DFT results

Au2O5Pb in P-1, #2 was studied in r2SCAN+rVV10, where its magnetic moment per formula unit equals 0.00 μB.